Simulation summary

According to r2SCAN, Eu2Cu6P5 [I4/mmm] has an energy above hull of 0.0 meV/atom, a cohesive energy of 4.03 eV/atom, a states at Fermi level of 0.23 per eV per atom, an unenhanced Sommerfeld coefficient of 7.0 mJ/(mol K²) and a density of 7.01 g/cm³.

According to r2SCAN, Eu2MgIrO6 [P21/c] has an energy above hull of 0.0 meV/atom, a cohesive energy of 5.51 eV/atom, a states at Fermi level of 0.76 per eV per atom, an unenhanced Sommerfeld coefficient of 18.0 mJ/(mol K²), a density of 8.61 g/cm³ and a formation energy with spin-orbit coupling of -2.515 eV/atom.

At the r2SCAN level, W2MoCoB3 [Cmcm] shows an energy above hull of 3 meV/atom, a cohesive energy of 6.86 eV/atom, a states at Fermi level of 0.42 per eV per atom, an unenhanced Sommerfeld coefficient of 6.93 mJ/(mol K²), a density of 12.92 g/cm³ and a formation energy with spin-orbit coupling of -0.439 eV/atom.

At the r2SCAN level, LaYCo10 [Pmmm] shows an energy above hull of 45 meV/atom, a cohesive energy of 4.63 eV/atom, a states at Fermi level of 0.67 per eV per atom, an unenhanced Sommerfeld coefficient of 18.8 mJ/(mol K²) and a density of 7.91 g/cm³.

According to r2SCAN, Mg4MoRh5 [P4/mmm] has an energy above hull of 74 meV/atom, a cohesive energy of 4.36 eV/atom, a states at Fermi level of 0.53 per eV per atom, an unenhanced Sommerfeld coefficient of 12.4 mJ/(mol K²) and a density of 8.03 g/cm³.

According to r2SCAN, La8Au2C [C2/m] has an energy above hull of 42 meV/atom, a cohesive energy of 4.54 eV/atom, a states at Fermi level of 0.89 per eV per atom, an unenhanced Sommerfeld coefficient of 23.0 mJ/(mol K²), a density of 7.10 g/cm³ and a formation energy with spin-orbit coupling of -0.375 eV/atom.

According to r2SCAN, Sc3NSe [Cmcm] has an energy above hull of 63 meV/atom, a cohesive energy of 5.43 eV/atom, a states at Fermi level of 0.57 per eV per atom, an unenhanced Sommerfeld coefficient of 6.70 mJ/(mol K²) and a density of 4.63 g/cm³.

At the r2SCAN level, Ti2Ni5Cu [I4/mmm] shows an energy above hull of 95 meV/atom, a cohesive energy of 4.88 eV/atom, a states at Fermi level of 1.20 per eV per atom, an unenhanced Sommerfeld coefficient of 22.56 mJ/(mol K²) and a density of 8.08 g/cm³.

According to r²SCAN+U, Cu3Ir4O12 [Im-3] has an energy above hull of 62 meV/atom, a states at Fermi level of 0.42 per eV per atom, an unenhanced Sommerfeld coefficient of 18.8 mJ/(mol K²), a density of 9.41 g/cm³ and a formation energy with spin-orbit coupling of -0.896 eV/atom.

At the r2SCAN level, Cu3Ag [C2/m] shows an energy above hull of 103 meV/atom, a cohesive energy of 3.54 eV/atom, a states at Fermi level of 0.29 per eV per atom, an unenhanced Sommerfeld coefficient of 2.76 mJ/(mol K²) and a density of 9.53 g/cm³.

According to r2SCAN, W2Ru3Ga [P4/mmm] has an energy above hull of 74 meV/atom, a cohesive energy of 6.37 eV/atom, a states at Fermi level of 0.73 per eV per atom, an unenhanced Sommerfeld coefficient of 10.38 mJ/(mol K²), a density of 14.32 g/cm³ and a formation energy with spin-orbit coupling of -0.087 eV/atom.

At the r2SCAN level, Ra4Au [Pm-3m] shows an energy above hull of 0.0 meV/atom, a cohesive energy of 2.18 eV/atom, a states at Fermi level of 0.47 per eV per atom, an unenhanced Sommerfeld coefficient of 5.60 mJ/(mol K²), a density of 5.91 g/cm³ and a formation energy with spin-orbit coupling of -0.319 eV/atom.

At the r²SCAN+U+rVV10 level, RbK2Cu2Cl6 [C2/m] shows an energy above hull of 74 meV/atom, a states at Fermi level of 0.42 per eV per atom, an unenhanced Sommerfeld coefficient of 10.8 mJ/(mol K²) and a density of 2.64 g/cm³.

At the r2SCAN level, Co10GaB3 [Fm-3m] shows an energy above hull of 64 meV/atom, a cohesive energy of 4.99 eV/atom, a states at Fermi level of 0.92 per eV per atom, an unenhanced Sommerfeld coefficient of 30.4 mJ/(mol K²) and a density of 8.27 g/cm³.

At the r2SCAN level, La8Ga2Al [C2/m] shows an energy above hull of 87 meV/atom, a cohesive energy of 3.98 eV/atom, a states at Fermi level of 0.79 per eV per atom, an unenhanced Sommerfeld coefficient of 20.6 mJ/(mol K²) and a density of 6.08 g/cm³.

According to r2SCAN, Tm2CoGe2 [C2/m] has an energy above hull of 14 meV/atom, a states at Fermi level of 0.46 per eV per atom, an unenhanced Sommerfeld coefficient of 5.40 mJ/(mol K²), a density of 9.58 g/cm³ and a net moment without 4f moments of 0.00 μB per formula unit.

At the r²SCAN+U level, CaMn4O8 [R-3m] shows an energy above hull of 77 meV/atom, a states at Fermi level of 0.17 per eV per atom, an unenhanced Sommerfeld coefficient of 5.3 mJ/(mol K²) and a density of 3.87 g/cm³.

At the r2SCAN level, LaCuGa2 [Cmmm] shows an energy above hull of 40 meV/atom, a cohesive energy of 3.95 eV/atom, a states at Fermi level of 0.65 per eV per atom, an unenhanced Sommerfeld coefficient of 6.08 mJ/(mol K²) and a density of 6.96 g/cm³.

At the r2SCAN level, Sr8MgIn2 [Immm] shows an energy above hull of 72 meV/atom, a cohesive energy of 2.09 eV/atom, a states at Fermi level of 0.49 per eV per atom, an unenhanced Sommerfeld coefficient of 12.8 mJ/(mol K²) and a density of 3.44 g/cm³.

According to r2SCAN, RhTiRuO6 [P-31c] has an energy above hull of 76 meV/atom, a cohesive energy of 5.49 eV/atom, a states at Fermi level of 0.02 per eV per atom, an unenhanced Sommerfeld coefficient of 0.45 mJ/(mol K²) and a density of 6.29 g/cm³.

At the r2SCAN level, PdCu14Si [Amm2] shows an energy above hull of 29 meV/atom, a cohesive energy of 4.00 eV/atom, a states at Fermi level of 0.31 per eV per atom, an unenhanced Sommerfeld coefficient of 11.8 mJ/(mol K²) and a density of 9.06 g/cm³.

At the r2SCAN level, ScMg3Pd12 [P4/mmm] shows an energy above hull of 8 meV/atom, a cohesive energy of 4.21 eV/atom, a states at Fermi level of 0.86 per eV per atom, an unenhanced Sommerfeld coefficient of 32.3 mJ/(mol K²) and a density of 9.45 g/cm³.

At the r2SCAN level, La4AgIn [P4/mmm] shows an energy above hull of 49 meV/atom, a cohesive energy of 3.80 eV/atom, a states at Fermi level of 0.78 per eV per atom, an unenhanced Sommerfeld coefficient of 11.04 mJ/(mol K²) and a density of 6.58 g/cm³.

According to r2SCAN, SrAgIn [Pnma] has an energy above hull of 16 meV/atom, a cohesive energy of 2.80 eV/atom, a states at Fermi level of 0.40 per eV per atom, an unenhanced Sommerfeld coefficient of 2.82 mJ/(mol K²) and a density of 6.33 g/cm³.

According to r2SCAN, VWRh2 [P4/mmm] has an energy above hull of 56 meV/atom, a cohesive energy of 6.15 eV/atom, a states at Fermi level of 0.78 per eV per atom, an unenhanced Sommerfeld coefficient of 7.32 mJ/(mol K²), a density of 13.05 g/cm³ and a formation energy with spin-orbit coupling of -0.259 eV/atom.

At the r2SCAN level, BaAu3Ga2 [Cmcm] shows an energy above hull of 0.0 meV/atom, a cohesive energy of 3.59 eV/atom, a states at Fermi level of 0.47 per eV per atom, an unenhanced Sommerfeld coefficient of 6.60 mJ/(mol K²), a density of 10.9 g/cm³ and a formation energy with spin-orbit coupling of -0.605 eV/atom.

At the r2SCAN level, Y2Pd3Ge2 [C2/m] shows an energy above hull of 67 meV/atom, a cohesive energy of 4.96 eV/atom, a states at Fermi level of 0.46 per eV per atom, an unenhanced Sommerfeld coefficient of 7.56 mJ/(mol K²) and a density of 8.14 g/cm³.

At the r2SCAN level, Cr5Te2Se6 [C2/m] shows an energy above hull of 21 meV/atom, a cohesive energy of 3.57 eV/atom, a states at Fermi level of 0.21 per eV per atom, an unenhanced Sommerfeld coefficient of 6.5 mJ/(mol K²), a density of 5.77 g/cm³ and a formation energy with spin-orbit coupling of -0.709 eV/atom.

At the r2SCAN level, Sc6P5 [C2/m] shows an energy above hull of 24 meV/atom, a cohesive energy of 5.28 eV/atom, a states at Fermi level of 0.25 per eV per atom, an unenhanced Sommerfeld coefficient of 6.6 mJ/(mol K²) and a density of 3.19 g/cm³.

According to r2SCAN, Ca2Pt2In [C2/c] has an energy above hull of 0.0 meV/atom, a cohesive energy of 4.57 eV/atom, a states at Fermi level of 0.32 per eV per atom, an unenhanced Sommerfeld coefficient of 3.75 mJ/(mol K²), a density of 8.58 g/cm³ and a formation energy with spin-orbit coupling of -0.957 eV/atom.

At the r2SCAN level, La3Pt2Cu4 [C2/m] shows an energy above hull of 37 meV/atom, a cohesive energy of 4.92 eV/atom, a states at Fermi level of 0.69 per eV per atom, an unenhanced Sommerfeld coefficient of 14.58 mJ/(mol K²), a density of 9.22 g/cm³ and a formation energy with spin-orbit coupling of -0.599 eV/atom.

At the r2SCAN level, Hf5Nb [P-62m] shows an energy above hull of 86 meV/atom, a cohesive energy of 6.29 eV/atom, a states at Fermi level of 1.12 per eV per atom, an unenhanced Sommerfeld coefficient of 15.84 mJ/(mol K²), a density of 12.59 g/cm³ and a formation energy with spin-orbit coupling of 0.085 eV/atom.